Computed values

compound & symmetry & method & band gap's slope at 300 K (by vibrations at a fixed lattice) [meV/K] & band gap's zero point shift (by vibrations at a fixed lattice) [meV] & band gap's shift at 300 K (by vibrations at a fixed lattice) [meV] \\
\hline
NiAs-type BaO & P63/mmc & DFT-r2SCAN & -0.25 & -270 & -283 \\